Compound & Symmetry & Theory & Remark & Result \\
\hline
FeNiMgLiO$_4$ & I-4m2 & r2SCAN+U & - & unit-cell volume (Z = 2) 144.3 Å³; volume per atom 9.020 Å³ \\
DyFe4Si2 & Pnnm, No. 58 & r2SCAN & - & unit-cell volume 198.1 Å³; number of atoms in the cell 14 \\
CsRbPtCl4Br2 & I-4m2 & HSE06 & - & unit-cell volume (Z = 2) 580.8 Å³ \\
SrSnO2 & P4mm & LDA & doubtful: it relaxed to a cell whose proportions differ from the given one's by over 8% & unit-cell volume (Z = 1) 62.12 Å³ \\
brezinaite (Cr$_3$S$_4$) & C2/m & PBE & - & unit-cell volume 223.7 Å³; number of atoms in the cell 14; volume per atom 15.98 Å³ \\
witherite (barium carbonate) & Pnma & PBE0 & - & unit-cell volume 308.2 Å³; number of atoms in the cell 20; volume per atom 15.41 Å³ \\
Al$_4$TiHf & F-43m & r2SCAN & - & unit-cell volume 395.8 Å³; number of formula units Z 4 \\
InAgSiS$_4$ & I-4 & HSE06 & - & unit-cell volume (14 atoms) 342.4 Å³ \\
Ta7CrAu4 & I4mm & PBEsol & - & unit-cell volume (24 atoms) 404.4 Å³ \\
Sc2TiAlC & P4/mmm & r2SCAN & - & unit-cell volume (Z = 1) 84.30 Å³; volume per atom 16.86 Å³ \\
NiCu$_3$Si$_4$O$_{12}$ & P2/m & r2SCAN+U & - & unit-cell volume (Z = 1) 231.6 Å³ \\
ZnHg4SeTe4 & Imm2 & PET-OMAD-S (machine-learned potential) & - & unit-cell volume 641.1 Å³; number of formula units Z 2; volume per atom 32.06 Å³ \\
copper(II) hydrogen selenite & P2$_1$/c & r2SCAN+U & - & unit-cell volume (Z = 2) 275.4 Å³ \\
BeV$_2$C$_2$ & P-3m1 & r2SCAN & - & unit-cell volume 88.70 Å³; number of atoms in the cell 10 \\
PdCr$_2$Ru & P4/mmm & PBEsol & - & unit-cell volume (Z = 1) 53.73 Å³ \\
SnGa$_2$Fe & Pm & r2SCAN & - & unit-cell volume (Z = 20) 1638 Å³; volume per atom 20.47 Å³ \\
AlLi$_3$P$_2$ & Cmce & r2SCAN+rVV10 & - & unit-cell volume 777.1 Å³; number of formula units Z 8; volume per atom 16.19 Å³ \\
Mn2SiTe4 & Pccm & r2SCAN+rVV10 & - & unit-cell volume (Z = 2) 437.8 Å³; volume per atom 31.27 Å³ \\
MgZnGa & P63/mmc & HSE06 & - & unit-cell volume 107.1 Å³; number of atoms in the cell 6 \\
ordered Ag$_3$Ta$_{0.5}$Nb$_{0.5}$S$_4$ & P-4m2 & r2SCAN+rVV10 & - & unit-cell volume 432.3 Å³; number of atoms in the cell 16 \\
Fe$_2$LiSi & Fm-3m & MACE-MPA-0 (machine-learned potential) & - & unit-cell volume (Z = 4) 173.2 Å³; volume per atom 10.83 Å³ \\
ordered MgSi$_{0.25}$Ge$_{0.75}$P$_{0.5}$As$_{1.5}$ & P1 & PET-OMAD-S (machine-learned potential) & - & unit-cell volume (16 atoms) 377.4 Å³; volume per atom 23.59 Å³ \\
Al$_2$SrTeSe$_3$ & Aem2 & r2SCAN & - & unit-cell volume (Z = 4) 807.5 Å³ \\
Ag$_4$ScMg & F-43m & r2SCAN+D3(BJ)-ATM+SOC & - & unit-cell volume (24 atoms) 455.2 Å³ \\
lanthanum antimonide & F-43m & PBEsol & - & unit-cell volume (8 atoms) 370.4 Å³; volume per atom 46.30 Å³ \\
potassium tetrafluoroberyllate & Pnma & r2SCAN & - & unit-cell volume (Z = 4) 401.0 Å³; volume per atom 14.32 Å³ \\
Cu$_2$NaRbF$_6$ & Pmmm & r2SCAN+U & - & unit-cell volume 130.3 Å³; number of formula units Z 1 \\
Ag$_2$BaO$_2$ & P-3m1 & SevenNet-l3i5 (machine-learned potential) & - & unit-cell volume 92.58 Å³; number of formula units Z 1 \\
ordered Ge$_{0.5}$Si$_{2.5}$N$_4$ & Pm & MACE-MPA-0 (machine-learned potential) & - & unit-cell volume (14 atoms) 152.7 Å³; volume per atom 10.90 Å³ \\
ordered In$_{0.75}$Ga$_{0.25}$P & Cm & r2SCAN & - & unit-cell volume 389.3 Å³; number of atoms in the cell 16 \\
zinc-blende AlAs & F-43m & PET-OMAD-S+D3(BJ) (machine-learned potential) & - & unit-cell volume (8 atoms) 178.0 Å³ \\
Nb$_3$Hf$_2$ & Fmmm & PET-MAD-S 1.6 (machine-learned potential) & - & unit-cell volume (20 atoms) 392.8 Å³ \\